First-principles data

Task: estimate the r2SCAN+rVV10 result for PdGeS2Te in C2/m, monoclinic.
Answer: volume of the conventional unit cell (Z = 4) 484.3 Å³